Computed values

[DFT-PBEsol] rhombohedral NbMo4 in R-3m, no. 166: unit-cell volume (hexagonal axes, Z = 3) = 235.6 Å³, volume per atom = 15.71 Å³
[DFT-PBEsol] rhombohedral InGa5B2As8 in R3m, no. 160: unit cell volume (hexagonal axes) = 1007 Å³, number of formula units Z = 3
[DFT (r2SCAN)] trigonal TiZrC in P3m1, no. 156: unit cell volume (3 atoms) = 46.21 Å³
[DFT (r2SCAN)] trigonal Ra2NiPt in P-3m1, no. 164: volume of the conventional unit cell = 123.9 Å³, number of atoms in the cell = 4
[DFT-PBEsol] monoclinic Zn3SeTe2 in C2/c, no. 15: conventional cell volume = 515.9 Å³, number of atoms in the cell = 24, volume per atom = 21.49 Å³
[rev-vdW-DF2] tetragonal Bi2OSe2 in P4/nmm, no. 129: conventional cell volume = 243.2 Å³, number of atoms in the cell = 10
[r2SCAN+rVV10] triclinic KNb2Cl11 in P-1, no. 2: volume of the conventional unit cell = 740.6 Å³, number of formula units Z = 2
[EAM (force field)] hexagonal Pd2Pb in P63/mmc, no. 194: unit cell volume (Z = 2) = 117.1 Å³
[hybrid DFT (HSE06)] rhombohedral Cs2B2ZrO6 in R-3m, no. 166: conventional cell volume (hexagonal axes, 33 atoms) = 551.2 Å³, volume per atom = 16.70 Å³
[r2SCAN+U] orthorhombic FeInV2O8 in Pnnm, no. 58: volume of the conventional unit cell (Z = 2) = 306.5 Å³, volume per atom = 12.77 Å³
[r2SCAN+U+rVV10] monoclinic Cu5PuBr12 in C2/m, no. 12: cell volume (Z = 2) = 925.2 Å³, volume per atom = 25.70 Å³
[r2SCAN+rVV10] GaGeBi2 in P-3m1: unit-cell volume (80 atoms) = 2422 Å³
[hybrid DFT (HSE06)] monoclinic MgZn2CdTeSSe2 in Pm, no. 6: unit-cell volume = 207.7 Å³, number of formula units Z = 1, volume per atom = 25.96 Å³
[hybrid DFT (HSE06)] orthorhombic K3Ag5F8 in Amm2, no. 38: volume of the unit cell = 531.1 Å³, number of atoms in the cell = 32
[PET-OMat-S (machine-learned potential)] cubic UCo4Sn in F-43m, no. 216: conventional cell volume = 337.3 Å³, number of atoms in the cell = 24
[DFT-PBEsol] LiAcBi in P-6m2: volume of the conventional unit cell = 86.76 Å³, number of formula units Z = 1
[r2SCAN+rVV10] orthorhombic K2SeS2 in Cmc21, no. 36: conventional cell volume (20 atoms) = 541.4 Å³
[DFT (r2SCAN)] hexagonal Cu2Ag in P63/mmc, no. 194: unit cell volume = 82.61 Å³, number of atoms in the cell = 6
[r2SCAN+U] MgMnO3 in R-3: volume of the unit cell (hexagonal axes) = 290.1 Å³, number of formula units Z = 6
[GFN1-xTB (tight binding)] InGa2P2As in P3m1: unit cell volume (Z = 1) = 142.5 Å³
[MACE-MPA-0+D3(BJ) (machine-learned potential)] orthorhombic ordered GaAs0.5Sb0.5 in Pmc21, no. 26: conventional cell volume = 205.6 Å³, number of atoms in the cell = 8
[DFT (r2SCAN)] monoclinic SrPtAuSb2 in P21/m, no. 11: unit cell volume = 244.3 Å³, number of atoms in the cell = 10
[hybrid DFT (HSE06)] cubic Sr3GaO in Pm-3m, no. 221: volume of the conventional unit cell (5 atoms) = 135.3 Å³
[AM05] tetragonal LiYSe2 in I41/amd, no. 141: volume of the conventional unit cell = 362.3 Å³, number of atoms in the cell = 16